DFT results

maricite-type NaFePO₄, at 600 K
functional: r2SCAN+U
κ_L,a: 1.6 W/mK
κ_ph ∥ b: 2.5 W/mK
lattice thermal conductivity along the c axis: 2.0 W/mK

PtGeO₄ (C2/m), at 600 K
functional: r2SCAN+rVV10
κ_L,a: 9.6 W/mK
κ_ph ∥ b: 41 W/mK
lattice thermal conductivity along the c axis: 31 W/mK

Ag₂Ta₄O₁₁ (R3̄c), at 300 K
functional: r2SCAN
κ_L,a: 1.3 W/mK
κ_ph ∥ b: 1.3 W/mK
lattice thermal conductivity along the c axis: 2.0 W/mK

Cu2HgGeTe3S (Cm), at 300 K
functional: r2SCAN+rVV10
lattice thermal conductivity: 1.7 W/mK
lattice thermal conductivity κ_l in the absence of isotopic disorder: 1.7 W/mK
lattice thermal conductivity of a polycrystal with 100 nm grains: 1.0 W/mK
lattice thermal diffusivity (D_lat): 1.1 mm²/s
constant-volume volumetric heat capacity ρc_v: 1.53 MJ/(m³ K)
heat-capacity-weighted relative anharmonic linewidth (% of phonon frequency): 2.9